[r2SCAN+rVV10] PaS4Tl5 (C2/m): total magnetic moment = 0.00 μB/formula unit
[r2SCAN] La5Cr3Tc3O18 (P3): total magnetic moment = 0.00 μB/formula unit
[r2SCAN] Se4SiSrZn (Ama2): total magnetic moment = 0.00 μB/formula unit
[HSE06+D3] At3Cr (R-3): total magnetic moment = 3.0 μB/formula unit
[r2SCAN+U] CuHgMn2O6 (C2/m): total magnetic moment = 0.00 μB/formula unit
[WC] Fe2GeMn (P4/mmm): total magnetic moment = 5.96 μB/formula unit
[optB88-vdW] Cu3Mo (Pm-3n) (remark: another spin order may be lower): total magnetic moment = 2.62 μB/formula unit
[HSE06] Te4VW (P-6m2) (remark: another spin order may be lower): total magnetic moment = 1.00 μB/formula unit
[r2SCAN] AcFe9Si4 (I4/mcm) (remark: the magnetic order is undecided): total magnetic moment = 22.34 μB/formula unit
[r2SCAN] CSZr2 (R-3m): total magnetic moment = 0.00 μB/formula unit
[r2SCAN+rVV10] AuSn15Te16 (R3m): total magnetic moment = 0.00 μB/formula unit
[r2SCAN+rVV10] N4SiSnZn2 (P21/c): total magnetic moment = 0.00 μB/formula unit
[PBE] monoclinic CrF3K (remark: other calculations of this phase find no net moment): total magnetic moment = 4.0 μB/formula unit
[HSE06] AlGaMnTi (I4/mmm) (remark: another spin order may be lower): total magnetic moment = 4.13 μB/formula unit
[r2SCAN+rVV10] K2ReBr2Cl4 (C2/m): total magnetic moment = 0.00 μB/formula unit
[PBEsol+SOC] FeRbSe2 (C2/c): total magnetic moment = 0.00 μB/formula unit